DFT-r2SCAN predicts that Pt2W [No. 63] has a unscreened plasma energy of free electrons of 4.02 eV, a least unscreened plasma energy over polarisations of 2.51 eV, a sunlight absorbed by an opaque piece of 42 %, a daylight through a 10 nm film of 12 %, a width of hyperbolic range of 0.00 eV and a mean interband ε2 from 800 to 2500 nm of 30.

DFT-r2SCAN predicts that GeNbSb [No. 129] has a unscreened plasma energy of free electrons of 2.23 eV, a least unscreened plasma energy over polarisations of 2.06 eV, a lowest plasmon of 18.65 eV, a sunlight absorbed by an opaque piece of 51 %, a daylight through a 10 nm film of 18 % and a width of hyperbolic range of 0.00 eV.

DFT-r2SCAN gives AlCo2La2Mg3 [No. 8] a unscreened plasma energy of free electrons of 3.09 eV, a least unscreened plasma energy over polarisations of 2.71 eV, a lowest plasmon of 12.02 eV, a sunlight absorbed by an opaque piece of 44 %, a daylight through a 10 nm film of 23 % and a width of hyperbolic range of 0.00 eV.

DFT-r2SCAN gives Ga4Re [No. 229] a unscreened plasma energy of free electrons of 4.10 eV, a lowest plasmon of 14.68 eV, a sunlight absorbed by an opaque piece of 59 %, a daylight through a 10 nm film of 50 % and a mean interband ε2 from 800 to 2500 nm of 9.1.

DFT-r2SCAN gives Cu2Pd5Sn [No. 139] a unscreened plasma energy of free electrons of 3.93 eV, a plasmonic quality −ε1/ε2 at 633 nm of 0.47, a sunlight absorbed by an opaque piece of 36 %, a daylight through a 10 nm film of 28 %, a width of hyperbolic range of 0.00 eV and a mean interband ε2 from 800 to 2500 nm of 51.

DFT-r2SCAN predicts that Ge2IrMg4Pd [No. 187] has a unscreened plasma energy of free electrons of 4.63 eV, a least unscreened plasma energy over polarisations of 0.66 eV, a lowest plasmon of 15.11 eV, a sunlight absorbed by an opaque piece of 46 %, a daylight through a 10 nm film of 30 % and a width of hyperbolic range of 0.41 eV.

DFT-r2SCAN predicts that B4CrMo3 [No. 38] has a unscreened plasma energy of free electrons of 4.36 eV, a least unscreened plasma energy over polarisations of 4.14 eV, a plasmonic quality −ε1/ε2 at 633 nm of 0.14, a sunlight absorbed by an opaque piece of 38 %, a daylight through a 10 nm film of 21 % and a width of hyperbolic range of 0.00 eV.

DFT-r2SCAN predicts that Hf6RuTe2 [No. 189] has a unscreened plasma energy of free electrons of 3.64 eV, a least unscreened plasma energy over polarisations of 1.96 eV, a lowest plasmon of 18.96 eV, a sunlight absorbed by an opaque piece of 43 %, a daylight through a 10 nm film of 21 % and a width of hyperbolic range of 0.00 eV.

DFT-r2SCAN gives CuFeNi2 [No. 123] a unscreened plasma energy of free electrons of 6.74 eV, a least unscreened plasma energy over polarisations of 6.11 eV, a lowest plasmon of 11.46 eV, a plasmonic quality −ε1/ε2 at 633 nm of 0.26, a sunlight absorbed by an opaque piece of 32 % and a daylight through a 10 nm film of 18 %.

DFT-r2SCAN predicts that Al2CoIr [No. 225] has a unscreened plasma energy of free electrons of 4.49 eV, a sunlight absorbed by an opaque piece of 46 %, a daylight through a 10 nm film of 30 % and a mean interband ε2 from 800 to 2500 nm of 24.

DFT-r2SCAN gives Pd4B [I41/amd] a unscreened plasma energy of free electrons of 5.11 eV, a least unscreened plasma energy over polarisations of 5.04 eV, a plasmonic quality −ε1/ε2 at 633 nm of 0.42, a sunlight absorbed by an opaque piece of 36 %, a daylight through a 10 nm film of 26 % and a width of hyperbolic range of 0.00 eV.

DFT-r2SCAN gives InLaPtRh [No. 164] a unscreened plasma energy of free electrons of 3.95 eV, a least unscreened plasma energy over polarisations of 3.16 eV, a lowest plasmon of 11.34 eV, a plasmonic quality −ε1/ε2 at 633 nm of 0.09, a sunlight absorbed by an opaque piece of 40 % and a daylight through a 10 nm film of 28 %.

DFT-r2SCAN gives AgBaIn4Pd2 [No. 166] a unscreened plasma energy of free electrons of 5.11 eV, a least unscreened plasma energy over polarisations of 2.79 eV, a lowest plasmon of 10.33 eV, a plasmonic quality −ε1/ε2 at 633 nm of 0.42, a sunlight absorbed by an opaque piece of 36 % and a daylight through a 10 nm film of 39 %.

DFT-r2SCAN gives elemental gallium [No. 63] a unscreened plasma energy of free electrons of 10.65 eV, a least unscreened plasma energy over polarisations of 9.62 eV, a lowest plasmon of 13.76 eV, a plasmonic quality −ε1/ε2 at 633 nm of 0.74, a sunlight absorbed by an opaque piece of 16 % and a daylight through a 10 nm film of 7 %.

DFT-r2SCAN gives Mo4SZr9 [No. 194] a unscreened plasma energy of free electrons of 2.03 eV, a least unscreened plasma energy over polarisations of 1.75 eV, a lowest plasmon of 18.37 eV, a sunlight absorbed by an opaque piece of 40 %, a daylight through a 10 nm film of 17 % and a width of hyperbolic range of 0.00 eV.

DFT-r2SCAN predicts that Cu2SnTi [No. 59] has a unscreened plasma energy of free electrons of 3.71 eV, a least unscreened plasma energy over polarisations of 2.82 eV, a lowest plasmon of 14.58 eV, a sunlight absorbed by an opaque piece of 47 %, a daylight through a 10 nm film of 33 % and a width of hyperbolic range of 0.00 eV.

DFT-r2SCAN predicts that Nb2NiGa3 [P63/mmc] has a unscreened plasma energy of free electrons of 2.98 eV, a least unscreened plasma energy over polarisations of 2.37 eV, a lowest plasmon of 18.70 eV, a sunlight absorbed by an opaque piece of 44 %, a daylight through a 10 nm film of 20 % and a width of hyperbolic range of 0.00 eV.

DFT-r2SCAN predicts that MgAu5Ga [P4/mmm] has a unscreened plasma energy of free electrons of 7.89 eV, a least unscreened plasma energy over polarisations of 7.83 eV, a plasmonic quality −ε1/ε2 at 633 nm of 1.7, a sunlight absorbed by an opaque piece of 19 %, a daylight through a 10 nm film of 33 % and a width of hyperbolic range of 0.00 eV.

DFT-r2SCAN predicts that IrMg6Pd2 [No. 164] has a unscreened plasma energy of free electrons of 5.30 eV, a least unscreened plasma energy over polarisations of 5.08 eV, a lowest plasmon of 13.10 eV, a plasmonic quality −ε1/ε2 at 633 nm of 0.62, a sunlight absorbed by an opaque piece of 30 % and a daylight through a 10 nm film of 29 %.

DFT-r2SCAN predicts that CCo2Zr8 [No. 12] has a unscreened plasma energy of free electrons of 2.74 eV, a least unscreened plasma energy over polarisations of 1.79 eV, a lowest plasmon of 16.72 eV, a plasmonic quality −ε1/ε2 at 633 nm of 0.04, a sunlight absorbed by an opaque piece of 41 % and a daylight through a 10 nm film of 22 %.

DFT-r2SCAN gives In3MgSr2 [No. 8] a unscreened plasma energy of free electrons of 3.08 eV, a least unscreened plasma energy over polarisations of 2.38 eV, a lowest plasmon of 10.83 eV, a plasmonic quality −ε1/ε2 at 633 nm of 0.17, a sunlight absorbed by an opaque piece of 43 % and a daylight through a 10 nm film of 20 %.

DFT-r2SCAN gives Al11IrSr [No. 12] a unscreened plasma energy of free electrons of 5.65 eV, a least unscreened plasma energy over polarisations of 4.29 eV, a lowest plasmon of 15.59 eV, a plasmonic quality −ε1/ε2 at 633 nm of 0.56, a sunlight absorbed by an opaque piece of 25 % and a daylight through a 10 nm film of 13 %.

DFT-r2SCAN gives Au8GeSb2 [No. 12] a unscreened plasma energy of free electrons of 5.38 eV, a least unscreened plasma energy over polarisations of 4.45 eV, a lowest plasmon of 10.51 eV, a plasmonic quality −ε1/ε2 at 633 nm of 0.93, a sunlight absorbed by an opaque piece of 24 % and a daylight through a 10 nm film of 21 %.

DFT-r2SCAN predicts that Al3Cu2HfNiY2 [No. 38] has a unscreened plasma energy of free electrons of 3.52 eV, a least unscreened plasma energy over polarisations of 3.06 eV, a lowest plasmon of 14.73 eV, a sunlight absorbed by an opaque piece of 44 %, a daylight through a 10 nm film of 25 % and a width of hyperbolic range of 0.00 eV.

DFT-r2SCAN predicts that AuBaPd2 [No. 166] has a unscreened plasma energy of free electrons of 5.17 eV, a least unscreened plasma energy over polarisations of 2.53 eV, a lowest plasmon of 20.17 eV, a sunlight absorbed by an opaque piece of 47 % and a width of hyperbolic range of 0.24 eV.

DFT-r2SCAN predicts that rock-salt ytterbium(II) sulfide has a unscreened plasma energy of free electrons of 1.25 eV, a lowest plasmon of 13.15 eV, a sunlight absorbed by an opaque piece of 70 %, a daylight through a 10 nm film of 70 % and a mean interband ε2 from 800 to 2500 nm of 14.

DFT-r2SCAN predicts that Au5Ga2Sn2 [No. 12] has a unscreened plasma energy of free electrons of 5.50 eV, a least unscreened plasma energy over polarisations of 4.75 eV, a lowest plasmon of 11.55 eV, a plasmonic quality −ε1/ε2 at 633 nm of 0.89, a sunlight absorbed by an opaque piece of 26 % and a daylight through a 10 nm film of 22 %.

DFT-r2SCAN gives IrTa5W4 [No. 123] a unscreened plasma energy of free electrons of 5.12 eV, a least unscreened plasma energy over polarisations of 4.38 eV, a plasmonic quality −ε1/ε2 at 633 nm of 0.24, a sunlight absorbed by an opaque piece of 35 %, a daylight through a 10 nm film of 22 % and a width of hyperbolic range of 0.00 eV.

DFT-r2SCAN predicts that Hf2TiNiCu2Al3 [Amm2] has a unscreened plasma energy of free electrons of 2.53 eV, a least unscreened plasma energy over polarisations of 1.69 eV, a lowest plasmon of 16.54 eV, a sunlight absorbed by an opaque piece of 43 %, a daylight through a 10 nm film of 22 % and a width of hyperbolic range of 0.00 eV.

DFT-r2SCAN predicts that Ba3Si4 [No. 71] has a unscreened plasma energy of free electrons of 2.81 eV, a least unscreened plasma energy over polarisations of 1.72 eV, a lowest plasmon of 11.21 eV, a sunlight absorbed by an opaque piece of 57 %, a daylight through a 10 nm film of 43 % and a width of hyperbolic range of 0.00 eV.

DFT-r2SCAN gives Ru3V [No. 194] a unscreened plasma energy of free electrons of 5.59 eV, a least unscreened plasma energy over polarisations of 4.89 eV, a lowest plasmon of 10.81 eV, a sunlight absorbed by an opaque piece of 31 %, a daylight through a 10 nm film of 7 % and a width of hyperbolic range of 0.00 eV.

DFT-r2SCAN predicts that V6AlAs [Pm-3] has a unscreened plasma energy of free electrons of 3.21 eV, a lowest plasmon of 21.22 eV, a plasmonic quality −ε1/ε2 at 633 nm of 0.00, a sunlight absorbed by an opaque piece of 38 %, a daylight through a 10 nm film of 15 % and a mean interband ε2 from 800 to 2500 nm of 47.